Simulation summary

| Compound | Space group | System | Theory | Remark | Result | expt. |
|---|---|---|---|---|---|---|
| Y2ZnO4 | C2/m | - | r²SCAN | - | per-axis rms displacement of Y atoms from equilibrium at 298 K 0.067 Å; per-axis rms displacement of Zn atoms from equilibrium at 298 K 0.115 Å; per-axis rms displacement of O atoms from equilibrium at 298 K 0.080 Å | - |
| BaBe2(BO3)2 | Fddd | at a temperature of 300 K | r²SCAN | - | median group velocity of heat-carrying phonons along the direction of lowest thermal conductivity 2.2 km/s; median τph (heat carriers, lowest-κ direction) 4.0 ps | - |
| Y6Te3Se2S | C2/m | - | r2SCAN+rVV10 | - | spectral reflectance R(λ) at 450 nm 22 %; spectral reflectance R(λ) at 550 nm 41 %; spectral reflectance R(λ) at 633 nm 52 %; spectral reflectance R(λ) at 650 nm 54 % | - |
| Ba2IrPdIn4 | Amm2 | - | r²SCAN | - | L* 75; redness (a*) 4; b* coordinate in CIELAB colour space 1; colour coordinate C* (CIELAB) 4 | - |
| Li2BaPH | Cmcm | - | r²SCAN | - | energy above the hull (EAH) 0.0 meV atom⁻¹; atomization energy per atom 3.06 eV/atom; D_calc 3.42 g/cm3 | - |
| Ca3Ga2N4 | C2/m | - | r²SCAN | - | incompressibility 109 GPa | - |
| EuRu2Si2 | I4/mmm | - | r²SCAN | - | main component Vzz of the EFG tensor at Eu -19.6 ×10²¹ V/m²; quadrupole asymmetry parameter for europium 0.00; absolute value of the nuclear quadrupole coupling constant of europium 428 MHz; highest nuclear quadrupole resonance frequency of europium 128 MHz; main component Vzz of the EFG tensor at Ru 7.96 ×10²¹ V/m²; quadrupole asymmetry parameter for ruthenium 0.00 | - |
| Zn2TaN3 | Cmc2_1 | at a temperature of 600 K | r²SCAN | - | lattice thermal conductivity along the a axis within a single 100 nm grain 6.0 W/m·K; intragrain lattice thermal conductivity along b for a grain size of 100 nm 6.1 W/m·K; lattice thermal conductivity along the c axis within a single 100 nm grain 7.3 W/m·K | - |
| BaYB2O6 | R-3 | - | r²SCAN | - | volume 14.3 Å^3/atom | - |
| SnSb2Te4 | R-3m | vacant Sb site (Va_Sb) | HSE06 | - | acceptor ionization energy (-/0) 0.00 eV; transition level ε(-/0) measured down from the CBM 0.46 eV; transition level ε(2-/-) measured from the VBM 0.00 eV; transition level ε(2-/-) measured down from the CBM 0.46 eV; transition level ε(3-/2-) measured from the VBM 0.00 eV; transition level ε(3-/2-) measured down from the CBM 0.46 eV | - |
| HfPt2Al | Fm-3m | - | GGA-PBEsol | - | D(E) averaged from about 0.2 eV below to about 0.2 eV above EF 0.526 states/eV per atom; mean Fermi speed 6.473 10⁵ m/s | - |
| CaFe3O(PO4)3 | P21/m | neutral Ca vacancy, Ca-rich | r2SCAN+U | - | Δμ_tot -2 μB | - |
| Rh2PtZn | I-4m2 | - | r²SCAN | - | absorption cross section per particle volume (C_abs/V) for a small sphere immersed in water, 400 to 700 nm 9.4 μm²/μm³; absorption cross section per particle volume (C_abs/V) for a small sphere immersed in water, 700 to 1350 nm 2.8 μm²/μm³ | - |
| Pd3AuGa2 | Ibam | - | r²SCAN | - | product of resistivity and electron mean free path along the least favourable axis 15.2 ×10⁻¹⁶ Ω m² | - |
| RbLiCrO4 | P31c | - | r²SCAN | - | D_calc 3.02 g/cm3; formation energy ΔEcp relative to the most competing phases -11 meV atom⁻¹; atomization energy per atom 4.61 eV/atom | - |
| MnNiAs | F-43m | double counting: fixed, kelvin: 600 | PBEsol+DMFT at 600 K with a fixed double counting | - | magnetic-ion PDOS normalized to the total DOS at the poorer DMFT gap edge (0 when the gap is absent or determined by a wide band) 0.00 % | - |
| Sb2Te2Se(0001) [R-3m] with a Zn2SiO4(21-31) [R-3] overlayer | - | - | r2SCAN+rVV10 | - | W_sep 0.446 J/m^2; shortest interfacial contact distance 2.64 Å; dipole-induced potential shift at the interface 1.12 eV | - |
| ordered Hg0.25Cd0.75Te | P-4m2 | p-type carriers | HSE06+SOC | - | S at carrier concentration 1e+18 cm⁻³ and T = 600 K 545 uV/K; S at carrier concentration 1e+19 cm⁻³ and T = 600 K 348 uV/K; S at carrier concentration 1e+20 cm⁻³ and T = 600 K 164 uV/K; S at carrier concentration 1e+21 cm⁻³ and T = 600 K 57 uV/K | - |
| PbBi6O4(PO4)4 | P-1 | - | r²SCAN | - | main component Vzz of the EFG tensor at Pb 7.08 ×10²¹ V/m²; quadrupole asymmetry parameter for lead 0.82 | - |
| Bi2SOTe | I-4m2 | - | HSEsol | - | computed bandgap 0.26 eV | - |
| Ti3O | P312 | at a temperature of 300 K | r²SCAN | metallic, and in good metals electrons carry most of the heat; the lattice part leaves out scattering by electrons, so may be too high | κ_lat 15 W/m·K; lattice thermal conductivity without isotope scattering 16 W/m·K; κph with boundary scattering for 100 nm grains 9.5 W/m·K; lattice thermal diffusivity 5.9 mm²/s; CV 2.58 MJ/(m³ K); heat-capacity-weighted mean anharmonic linewidth relative to frequency (%) 0.47 | Ti3O (phase not stated): thermal conductivity = 2.92 W/(m K) (300 to 1100 K) |
| LaAuTeS | R-3m | - | r2SCAN+rVV10 | - | B/G ratio 4.01; longitudinal wave velocity 2.93 km/s; sound velocity vT (shear mode) 1.27 km/s; average sound velocity 1.43 km/s; TD 140 K; minimum phonon thermal conductivity 0.33 W/m·K | - |
| Sc2CrAlC | P4/mmm | - | r²SCAN | - | average interband contribution to Im(ε) in the 800–2500 nm range 25 | - |
| Rb2KSbBr6 | P21/c | - | r2SCAN+rVV10 | - | computed bandgap 3.28 eV | - |